1. Ti-Nb-Sn compound Ti3NbSn2 (Cmmm, no. 65): r²SCAN net spin magnetisation including spin-orbit coupling 0.77 μB per formula unit
2. Mg-Hf-Cu-In compound MgHfCuIn (P4mm, no. 99): r²SCAN net spin magnetisation including spin-orbit coupling 0.26 μB per formula unit
3. Ti6TaSn3 (P21/m): r²SCAN net spin magnetisation including spin-orbit coupling 0.58 μB per formula unit
4. Ba2TeBr2F (Ibam): r2SCAN+rVV10 net spin magnetisation including spin-orbit coupling 0.16 μB per formula unit
5. La2AuGe (P21/m): r²SCAN net spin magnetisation including spin-orbit coupling 0.54 μB per formula unit
6. Rb3CaNp2O9 (P3m1): r2SCAN+U net spin magnetisation including spin-orbit coupling 0.94 μB per formula unit
7. Y4CSb2 (I4/mmm, no. 139): r2SCAN+rVV10 net spin magnetisation including spin-orbit coupling 0.80 μB per formula unit
8. yttrium indium tin oxide (Y4InSnO) (Cmcm, no. 63): r²SCAN net spin magnetisation including spin-orbit coupling 0.77 μB per formula unit